DFT results

Calculations on AgPuF6 (P-31c) with r2SCAN+U yield an Ag magnetic moment of -0.12 Bohr magnetons and a Pu magnetic moment of 2.83 Bohr magnetons. Calculations on Sn₄NiFe (#124) with r²SCAN yield a formation energy per atom of 0.1 eV per atom. With r²SCAN, we obtain for MgRb₂CsF₅ (#71) an E_hull of 12 meV per atom, a cohesive energy per atom of 4.16 eV per atom and a ρ of 4.20 g cm⁻³. With r2SCAN+D4, we obtain for MgCd4O5 (I-4) a calculated smallest direct gap of 0.688 eV.